According to r²SCAN, Pb3BiNiNb3O13 [Cc] (temperature: 300) has a share of the heat-carrying phonons' scattering that is by four-phonon collisions at 300 K by the Boltzmann equation in r2SCAN of 21.0 % and a free path beyond which half of the heat is carried at 300 K by the Boltzmann equation in r2SCAN of 0.7 nm.

At the r2SCAN+rVV10 level, Cu2Be13Te14 [Pm, no. 6] (temperature: 300) shows a share of the heat-carrying phonons' scattering that is by four-phonon collisions at 300 K by the Boltzmann equation in r2SCAN of 15.0 % and a free path beyond which half of the heat is carried at 300 K by the Boltzmann equation in r2SCAN of 44.1 nm.